We ran DFT (PBEsol) on Z-phase CrTaN [P4/nmm, #129] and found that its unit cell volume is 65.18 Å³ and its number of atoms in the cell is 6.
When Ta<sub>2</sub>PdP<sub>3</sub>F<sub>3</sub> [Cm, #8] is calculated with DFT-LDA, the unit cell volume (18 atoms) is 272.0 Å³ and the volume per atom is 15.11 Å³.
When InGe [I-4m2, #119] is calculated with MACE-MPA-0 (machine-learned potential), the unit cell volume is 93.35 Å³ and the number of formula units Z is 2.
We ran r2SCAN+U on Rh<sub>2</sub>CuAg<sub>3</sub>O<sub>6</sub> [C2/m, #12] and found that its unit cell volume is 298.6 Å³ and its number of atoms in the cell is 24.
We ran DFT-LDA on InCo [Pm-3m, #221] and found that its unit cell volume is 28.42 Å³ and its number of atoms in the cell is 2.
We ran r2SCAN+rVV10 on SiP [P6<sub>3</sub>/mmc, #194] and found that its unit cell volume (Z = 4) is 164.2 Å³.
We ran DFT (PBE) on InSc<sub>2</sub>YN<sub>4</sub> [R3m, #160] and found that its unit cell volume (hexagonal axes, 24 atoms) is 304.7 Å³.
We ran DFT-LDA on AgSn2Sb [R-3m] and found that its unit cell volume (hexagonal axes, 12 atoms) is 300.5 Å³.
We ran r2SCAN+D4 on MgPO<sub>3</sub> [R-3, #148] and found that its unit cell volume (hexagonal axes) is 279.8 Å³ and its number of formula units Z is 6.
When Co<sub>2</sub>BO<sub>3</sub>F [R-3c, #167] is calculated with DFT (r2SCAN) (remark: not the ground state), the unit cell volume (hexagonal axes, Z = 6) is 672.1 Å³.
We ran DFT (r2SCAN) on Os<sub>2</sub>Ta<sub>2</sub>Hf [I4/mmm, #139] and found that its unit cell volume is 168.2 Å³, its number of atoms in the cell is 10 and its volume per atom is 16.82 Å³.
When Mo<sub>3</sub>Zr<sub>3</sub>CN<sub>5</sub> [P3m1, #156] is calculated with DFT (PBE), the unit cell volume (12 atoms) is 134.5 Å³.
When MoZrHfTe<sub>6</sub> [P3m1, #156] is calculated with rVV10, the unit cell volume is 264.0 Å³ and the number of formula units Z is 1.
When BiSnCo [R-3m, #166] is calculated with HSE06+D3(BJ), the unit cell volume (hexagonal axes, 18 atoms) is 361.1 Å³.
When MgCr2HfN4 [P2/m] is calculated with DFT (r2SCAN), the unit cell volume is 78.80 Å³, the number of formula units Z is 1 and the volume per atom is 9.850 Å³.
When NbMnZn<sub>2</sub>O<sub>6</sub> [P1, #1] is calculated with DFT (PBEsol), the unit cell volume (Z = 1) is 105.8 Å³.
When AlB2-type CaSi<sub>2</sub> [P6/mmm, #191] is calculated with r2SCAN-L, the unit cell volume (Z = 1) is 60.29 Å³.
When rocksalt PbSe [Fm-3m, #225] is calculated with DFT (r2SCAN), the unit cell volume (8 atoms) is 236.1 Å³ and the volume per atom is 29.52 Å³.
When Sc3RhGaAl2SnGe [Pm] is calculated with SevenNet-0 (machine-learned potential), the unit cell volume is 167.2 Å³, the number of formula units Z is 1 and the volume per atom is 18.58 Å³.
When Ni<sub>2</sub>La<sub>3</sub>N<sub>3</sub> [I4/mmm, #139] is calculated with DFT (PBE), the unit cell volume is 272.6 Å³ and the number of atoms in the cell is 16.
When Nb<sub>4</sub>Ta<sub>2</sub>HfN<sub>7</sub> [C2/m, #12] is calculated with SevenNet-0 (machine-learned potential), the unit cell volume (Z = 2) is 311.2 Å³.
When Hf<sub>8</sub>C<sub>3</sub>P<sub>2</sub>N<sub>3</sub> [P-3m1, #164] is calculated with DFT (r2SCAN), the unit cell volume (Z = 1) is 214.4 Å³.
We ran DFT (r2SCAN) on AlGa3P4S12Se4 [P1] and found that its unit cell volume (24 atoms) is 570.1 Å³ and its volume per atom is 23.75 Å³.
When NiCs<sub>2</sub>O<sub>3</sub> [Cmcm, #63] is calculated with r2SCAN+rVV10, the unit cell volume (24 atoms) is 516.0 Å³ and the volume per atom is 21.50 Å³.
We ran r2SCAN+rVV10 on EuCs<sub>2</sub>Cl<sub>4</sub> [I4/mmm, #139] and found that its unit cell volume is 528.5 Å³ and its number of formula units Z is 2.
When Rh<sub>6</sub>Lu<sub>2</sub>YCa<sub>3</sub> [Cmmm, #65] is calculated with DFT (PBEsol), the unit cell volume (24 atoms) is 452.3 Å³.
When IrCaCl<sub>6</sub> [C2/m, #12] is calculated with r2SCAN+rVV10, the unit cell volume (16 atoms) is 449.1 Å³.
We ran DFT (PBEsol) on CaRb<sub>2</sub>Cl<sub>2</sub>Br<sub>2</sub> [I4/mmm, #139] and found that its unit cell volume (Z = 2) is 479.5 Å³.
When TaNb9 [P4/mmm] is calculated with DFT (PBEsol), the unit cell volume (10 atoms) is 174.9 Å³.
We ran DFT (PBEsol) on Co<sub>2</sub>WSi [Fm-3m, #225] and found that its unit cell volume is 189.9 Å³ and its number of atoms in the cell is 16.
We ran DFT (r2SCAN) on Ga<sub>6</sub>AgCuSc<sub>4</sub> [Fmm2, #42] and found that its unit cell volume (Z = 4) is 840.7 Å³.
We ran DFT (PBEsol) on ordered In<sub>0.5</sub>Al<sub>0.25</sub>Ga<sub>0.25</sub>Te [Cm, #8] and found that its unit cell volume (16 atoms) is 467.5 Å³.